- Ra(OH)At·4H₂O (P-1): r2SCAN+rVV10 layer ionisation energy 6.58 eV, layer electron affinity 2.57 eV, layer thickness between outermost nuclei 7.64 Å, layer spacing in the crystal 8.17 Å, shortest contact between layers 2.69 Å
- InSbS₃ (C2/m): r2SCAN+rVV10 layer ionisation energy 6.04 eV, layer electron affinity 4.54 eV, layer thickness between outermost nuclei 6.59 Å, layer strain when freed -0.2 %, layer spacing in the crystal 9.46 Å, shortest contact between layers 3.63 Å
- IrSbSe₄ (C2/m): r2SCAN+rVV10 layer ionisation energy 5.65 eV, layer electron affinity 4.68 eV, layer thickness between outermost nuclei 2.99 Å, layer spacing in the crystal 5.84 Å, shortest contact between layers 3.56 Å